DFT results

a learned potential gives Sr$_{3}$Ca$_{2}$Pt$_{4}$Zn$_{2}$P$_{6}$ [P-3m1, No. 164] (pair: Ca Sr) a cost of the cheapest exchange of two atoms by a learned potential, in cells that it relaxed and DFT didn't of 0.08 eV and a height of the lowest other order in the smallest cells, or in any if it lies clearly below the crystal, by a learned potential, in cells that it relaxed and DFT didn't of -5 meV per atom.

HSE06 hybrid DFT predicts that C on O's site next to interstitial H in bixbyite In2O3 [Ia-3] has a binding energy (positive if they attract) (Fermi level at the conduction band's bottom) of 1.03 eV and a binding energy (positive if they attract) (between neutral defects) of 0.75 eV.

phonons at Γ and the response to a field (r2SCAN) gives OsSi$_{2}$ [Cmce, No. 64] (temperature: 900, bands: hse06, carriers: electrons, doping: 19) a static permittivity, as AMSET was given it of 30.2 and a polar phonon's effective energy of 50 meV.

r2SCAN+rVV10 gives Rb$_{2}$U$_{2}$HfSe$_{6}$ [C2/m, No. 12] a magnetic moment of 0.0 μB per atom.